{"compound": "La4CSeS2", "space_group": "P2/m", "system": "on the lattice of Y4CSeS2", "method": "r2SCAN", "average DOS within approximately ±0.2 eV of the Fermi level [states/eV per atom]": 0.292}
{"compound": "TiGdO3", "space_group": "P6_3/mmc", "method": "r2SCAN", "average DOS within approximately ±0.2 eV of the Fermi level [states/eV per atom]": 0.513, "DOS spin polarization near EF [%]": 41.16, "highest spin magnetic moment among all atomic sites [μB]": 6.736}
{"compound": "In2Ti3Sc3", "space_group": "Amm2", "method": "BEEF-vdW", "average DOS within approximately ±0.2 eV of the Fermi level [states/eV per atom]": 1.387, "DOS spin polarization near EF [%]": -26.54, "highest spin magnetic moment among all atomic sites [μB]": 0.455}
{"compound": "BaAgZnAl2", "space_group": "Imm2", "method": "AM05", "average DOS within approximately ±0.2 eV of the Fermi level [states/eV per atom]": 0.645}
{"compound": "Bi2ZnSr6 (10-10)", "space_group": "P-62m", "system": "22.9 Å thick film", "method": "r2SCAN", "remark": "doubtful", "average DOS within approximately ±0.2 eV of the Fermi level [states/eV per atom]": 0.468}
{"compound": "Pd3Ni7", "space_group": "C2/m", "method": "HSE03", "average DOS within approximately ±0.2 eV of the Fermi level [states/eV per atom]": 0.362, "DOS spin polarization near EF [%]": -43.60, "highest spin magnetic moment among all atomic sites [μB]": 1.182}
{"compound": "AuCa2Ge2", "space_group": "C2/m", "method": "BEEF-vdW", "average DOS within approximately ±0.2 eV of the Fermi level [states/eV per atom]": 0.306}
{"compound": "Ag5Li3", "space_group": "P4/mmm", "system": "-1% biaxial strain in the (110) plane", "method": "optB88-vdW", "average DOS within approximately ±0.2 eV of the Fermi level [states/eV per atom]": 0.351}